First-principles data

1. Al5C3N (P6_3mc), +2% biaxial strain in the (0001) plane, other dimensions held: DFT (r2SCAN) energy difference ΔE with respect to the unstrained lattice 12.65 meV per atom, average in-plane stress (σxx + σyy)/2 (tensile > 0) 8.568 GPa
2. O2P2Sr5 (P4/nmm): DFT (r2SCAN) heat of formation -2.0 eV per atom
3. K2O12P4Sr (I-4), Sr-on-K antisite defect, in the growth that favours it most: r²SCAN with HSE06 band edges E_f(q = +1, EF = E_VBM) -3.29 eV, E_f(q = -1, EF = E_VBM) 8.04 eV
4. AsC4Cr6P3Ti2 (Cm), on the lattice of Ti2V6C4AsP3: HSE12s magnetic moment per atom 1.0 μB/atom
5. K3LiPd2O6 (C2/m): DFT (r2SCAN) mh at 4° to [100] 1.6 m_0, b-axis hole mass mh,b 1.8 m_0, effective mass of holes at 4° to the ab-plane normal 7.7 m_0
6. TaNbAsSb (Imm2): hybrid DFT (HSE06) density of states N(E) averaged over approximately EF ± 0.4 eV 0.222 states/eV per atom
7. intermetallic WRuCoPd (Pmmm): hybrid DFT (HSE06) lowest Γ-point phonon frequency excluding acoustic modes (imaginary reported as negative) 96.72 cm⁻¹
8. YScIn2N4 (yttrium scandium indium nitride) (P4/mmm), +2.4% biaxial strain in the (001) plane: DFT (r2SCAN) energy difference ΔE with respect to the unstrained lattice 14.44 meV per atom, average in-plane stress (σxx + σyy)/2 (tensile > 0) 7.030 GPa
9. intermetallic Zn3Ga3Al (R-3): DFT (r2SCAN) EFG tensor eigenvalue Vzz for Zn -1.06 ×10²¹ V/m², electric field gradient asymmetry η at the zinc nucleus 0.79, modulus of the zinc nuclear quadrupole coupling e²Qq/h 3.14 MHz, highest-frequency Zn NQR line 0.859 MHz, EFG tensor eigenvalue Vzz for Ga 1.06 ×10²¹ V/m², electric field gradient asymmetry η at the gallium nucleus 0.84
10. PtF4 (Fdd2), F vacancy, site 16b at 0.12 0.09 0.78: hybrid DFT (HSE06) (remark: further charges may be stable) acceptor level (0/1−) above Ev 2.97 eV, acceptor level (0/1−) below Ec 0.46 eV
11. As4BeGe2Zn (I-4), Be-on-Ge antisite defect, site 2b at 0 0 0.5: hybrid DFT (HSE06) (remark: further charges may be stable) acceptor level (0/1−) above Ev 0.03 eV, acceptor level (0/1−) below Ec 1.28 eV, double acceptor level (1−/2−) above Ev 0.10 eV, double acceptor level (1−/2−) below Ec 1.20 eV
12. AcHgO6I (P312), +1% biaxial strain in the (10-10) plane: DFT (r2SCAN) (remark: without LO-TO splitting) maximum zone-center phonon frequency (no LO-TO splitting) 703 cm⁻¹
13. intermetallic Zr6InBi2 (P-62m): DFT (r2SCAN) R at λ = 450 nm 47 %, R at λ = 550 nm 42 %, R at λ = 633 nm 59 %, R at λ = 650 nm 60 %
14. intermetallic La6PtSn2 (P-62m): DFT (r2SCAN) shear elastic modulus 19.8 GPa, modulus of elasticity 52.3 GPa, Poisson's coefficient ν 0.32, density ρ 7.24 g/cm3, incompressibility K 48.6 GPa, universal anisotropic index 0.08
15. Gd3InS6 (gadolinium indium sulfide) (Pnnm): r²SCAN shifted to the HSE06 gap computed offset of the absorption onset above the band gap 0.56 eV, direct absorption edge (α = 10 μm⁻¹) 3.11 eV, linear absorption coefficient (direct transitions, 589 nm) 0.73 per μm, η_max of an ideal 0.5 μm thick solar cell (direct transitions only) 15.4 %
16. LTB (I4_1cd), at 600 K: DFT (r2SCAN) lattice contribution to the thermal conductivity along a within one grain of size 100 nm 2.2 W m-1 K-1, intragranular κ_lat along the b axis (grain size 100 nm) 2.2 W m-1 K-1, intragranular κ_lat along the c axis (grain size 100 nm) 1.6 W m-1 K-1
17. HP-bismuth(III) oxide: DFT (r2SCAN) Fröhlich α (electrons) 1.30, Eb (electron polaron) 65 meV, conduction-band polaron mass 0.42 m_0, hole Fröhlich parameter αh 3.11, hole polaron binding energy 159 meV
18. intermetallic CrRh5Zn2 (I4/mmm): DFT (r2SCAN) average QTAIM charge of Cr 1.05 e, average QTAIM charge of Rh -0.36 e, average QTAIM charge of Zn 0.39 e
19. Sc2In3PuTe6 (scandium indium plutonium telluride) (C2/m): r²SCAN+rVV10 shifted to the HSE06 gap RI (long-wavelength limit) 4.11, optical dielectric constant 16.9, index of refraction at 589 nm 4.15, long-wavelength birefringence 0.173, optical birefringence at 589 nm 0.422, direct absorption edge (α = 1 μm⁻¹) 0.49 eV
20. BiAlBr6 (bismuth aluminum bromide) (P-1): r²SCAN+rVV10 average QTAIM charge of Bi 1.51 e, average QTAIM charge of Al 2.36 e, average QTAIM charge of Br -0.64 e
21. intermetallic Ti6PdBi (Pm-3): DFT (r2SCAN) density of states N(E) averaged over approximately EF ± 0.4 eV 1.022 states/eV per atom
22. P2S6ScTl (Fdd2): r²SCAN+rVV10 6s-projected electron count per Tl site in the occupied bands 2.0, barycentre of the filled part of the Tl 6s band referenced to the valence band edge Ev -3.47 eV, 6p-projected electron count per Tl site in the occupied bands 0.9, 3d-projected electron count per Sc site in the occupied bands 1.6, 3p-projected electron count per P site in the occupied bands 2.9, 3p-projected electron count per S site in the occupied bands 4.5
23. zinc telluride, Cl–Cl defect pair (Cl_Te–Cl_Te): DFT (r2SCAN) (remark: the host may rearrange around Cl_Te–Cl_Te(0)) metastable donor level (1+/0) above Ev 0.63 eV
24. intermetallic PtAg2In (I-4m2): DFT (PBEsol) (remark: doubtful: it relaxed to a cell whose proportions differ from the given one's by over 8%) density of states N(E) averaged over approximately EF ± 0.2 eV 0.354 states/eV per atom, mean Fermi speed 9.505 10⁵ m/s, Voigt–Reuss–Hill shear modulus 32.97 GPa, modulus of elasticity (Hill average) 91.85 GPa, elastic constant C11 173.3 GPa, elastic constant C12 115.2 GPa